Simulation summary

1. Hf2Ti2Se7Te, neutral Ti vacancy (next to 5 Se and 1 Te) in a sheet, 36-atom cell: r2SCAN z_max − z_min of the atomic positions 3.546 Å, average outward movement of the atoms coordinating the defect site -0.235 Å, maximum host-atom displacement Δr_max 2.244 Å